DFT results

AlBe2Re3 [No. 123] by DFT-LDA -> attenuation length at a wavelength of 30.4 nm from time-dependent DFT 60.6 nm, attenuation length at a wavelength of 58.4 nm from time-dependent DFT 7.5 nm, reflectivity at 30.4 nm (TDDFT) 0.08 %, reflectivity at 58.4 nm (TDDFT) 33.6 %